Simulation summary

CdMnInCl5 (C2/c); r²SCAN+U+rVV10; average spin moment m_s per Mn site including the moments it induces: 5 μB
C12H10MnN4O10 (No. 15); r²SCAN+rVV10; average spin moment m_s per Mn site including the moments it induces: 5 μB